DFT results

In2GaAlN4 in P-42m, tetragonal, neutral Ga vacancy defect (VGa), 32-atom cell by HSE06 -> total spin moment ms of the cell 3 μ_B, maximum local spin moment 0.546 μ_B
KBa2TlI6 in R3, neutral I vacancy (site 1 of 2), 30-atom cell by PBEsol -> total spin moment ms of the cell 1 μ_B, maximum local spin moment 0.174 μ_B
CsNa2H3 in Immm, Ca substituting for Na, 1 in 18 by mBEEF -> total spin moment ms of the cell 1 μ_B, maximum local spin moment 0.107 μ_B
rhombohedral BiFeO3 in R3c, P substituting for Bi, 1 in 8 by r²SCAN -> total spin moment ms of the cell 0.000 μ_B, maximum local spin moment 3.902 μ_B
wurtz-stannite Ag2CdSiS4, Cu dopant on a Cd site (CuCd), 1 in 4 by SCAN+rVV10 (remark: doubtful: the moment doesn't fit the electron count, so bands are partly filled on this k-mesh) -> total spin moment ms of the cell 0.703 μ_B, maximum local spin moment 0.155 μ_B
SrTaNO2 in I4cm, tetragonal, neutral N vacancy defect (VN), 40-atom cell by AK13 (remark: doubtful: the moment doesn't fit the electron count, so bands are partly filled on this k-mesh) -> total spin moment ms of the cell 1.222 μ_B, maximum local spin moment 0.086 μ_B
CaPS3 in P21/c, Ge substituting for P, 1 in 8 by r²SCAN -> total spin moment ms of the cell 1 μ_B, maximum local spin moment 0.093 μ_B
Mg2Zn2S3Se in R3m, rhombohedral, Cu dopant on a Zn site (CuZn) (next to 4 S), 1 in 8 by LDA (remark: doubtful: the moment doesn't fit the electron count, so bands are partly filled on this k-mesh) -> total spin moment ms of the cell 0.780 μ_B, maximum local spin moment 0.287 μ_B
YFe2O4 in C2/m, monoclinic, neutral Fe self-interstitial (Fe_i), 28-atom cell by r2SCAN+rVV10 -> total spin moment ms of the cell 4 μ_B, maximum local spin moment 3.652 μ_B
Ba3Hf2ZrO9 in P-3m1, trigonal, Bi dopant on a Hf site (BiHf), 1 in 6 by r²SCAN -> total spin moment ms of the cell 1 μ_B, maximum local spin moment 0.180 μ_B
HfTi2SiO8 in Imm2, neutral Ti vacancy (site 2 of 2), 48-atom cell by PBEsol+SOC (remark: doubtful: the moment doesn't fit the electron count, so bands are partly filled on this k-mesh) -> total spin moment ms of the cell 3.845 μ_B, maximum local spin moment 0.507 μ_B, maximum absolute site-resolved orbital moment m_orb 0.002 μ_B
In3Al2N5 in R-3m, rhombohedral, neutral In vacancy defect (VIn) (site 2 of 2), 40-atom cell by LDA (remark: doubtful) -> total spin moment ms of the cell 0.053 μ_B, maximum local spin moment 0.003 μ_B
Ga2PAs in P-4m2, tetragonal, neutral As vacancy defect (VAs), 32-atom cell by r²SCAN (remark: doubtful) -> total spin moment ms of the cell 0.925 μ_B
VPt4SSe9 in P3m1, trigonal, Sb dopant on a Se site (Sb_Se) (site 8 of 9), 1 in 27 by HSE06+D3(BJ) (remark: doubtful: the cells may differ in a second way, such as a distortion that only some of them made, so their differences needn't come from the stated change) -> total spin moment ms of the cell 3.921 μ_B, maximum local spin moment 1.772 μ_B
Cs2NaVO4 in P21/m, monoclinic, neutral Cu in an interstitial position (Cu_i), 32-atom cell by r2SCAN+D3(BJ)-ATM -> total spin moment ms of the cell 1 μ_B, maximum local spin moment 0.361 μ_B
AgAlSnSe4 in I-4, tetragonal, I dopant on a Se site (ISe), 1 in 20 by r²SCAN -> total spin moment ms of the cell 1 μ_B, maximum local spin moment 0.191 μ_B
half-Heusler TaCoSn in F-43m, cubic, Al dopant on a Sn site (AlSn), 1 in 8 by r²SCAN (remark: doubtful: the moment doesn't fit the electron count, so bands are partly filled on this k-mesh) -> total spin moment ms of the cell 0.778 μ_B, maximum local spin moment 0.113 μ_B
zinc-blende SiGe in F-43m, cubic, Li dopant on a Si site (LiSi), 1 in 27 by HSE12s (remark: doubtful) -> total spin moment ms of the cell 3 μ_B
LaSc2BiO6 in Pmm2, orthorhombic, neutral F in an interstitial position (F_i), 30-atom cell by LDA -> total spin moment ms of the cell 0.951 μ_B, maximum local spin moment 0.158 μ_B
Sr3CaF8 in I4/mmm, Bi substituting for Ca, 1 in 4 by r2SCAN+D4 -> total spin moment ms of the cell 1 μ_B, maximum local spin moment 0.341 μ_B
Ba2LaNbO6 in C2/m, monoclinic, Sc dopant on a Ba site (ScBa), 1 in 6 by PBEsol (remark: doubtful) -> total spin moment ms of the cell 0.389 μ_B, maximum local spin moment 0.065 μ_B
MnFe6Ni7 in P4/mmm, Au substituting for Ni (site 2 of 4), 14.3% Au by HSE06 (remark: doubtful) -> total spin moment ms of the cell 26.61 μ_B
MoPO4 in Cmcm, orthorhombic, Mn dopant on a Mo site (MnMo), 1 in 8 by r²SCAN (remark: not the ground state) -> total spin moment ms of the cell 25 μ_B, maximum local spin moment 4.293 μ_B
kyanite (Al2SiO5), Li dopant on a Si site (LiSi) (site 2 of 2), 1 in 8 by MS-PBEl -> total spin moment ms of the cell 3 μ_B, maximum local spin moment 0.677 μ_B